NiRh2O4 [Imma], start: r²SCAN / spin-polarised G0W0 from r2SCAN (with PBEsol+U's spin-orbit coupling added) / fundamental gap from one-shot GW on top of r2SCAN with SOC included: 1.47 eV / splitting between majority- and minority-spin CBMs in r²SCAN-based G0W0 with spin-orbit interaction: 0.00 eV / onset of unoccupied d states measured from the conduction band bottom (G0W0+SOC, r2SCAN starting point): 0.00 eV
SrCrO2 [Cmcm], start: r²SCAN / spin-polarised G0W0 from r2SCAN (with PBEsol+U's spin-orbit coupling added) / fundamental gap from one-shot GW on top of r2SCAN with SOC included: 2.22 eV / splitting between majority- and minority-spin CBMs in r²SCAN-based G0W0 with spin-orbit interaction: 0.00 eV / onset of unoccupied d states measured from the conduction band bottom (G0W0+SOC, r2SCAN starting point): 0.15 eV
MnSi(BO3)2 [R-3], start: r²SCAN / spin-polarised G0W0 from r2SCAN (with PBEsol+U's spin-orbit coupling added) / fundamental gap from one-shot GW on top of r2SCAN with SOC included: 7.52 eV / splitting between majority- and minority-spin CBMs in r²SCAN-based G0W0 with spin-orbit interaction: 0.00 eV / onset of unoccupied d states measured from the conduction band bottom (G0W0+SOC, r2SCAN starting point): 0.19 eV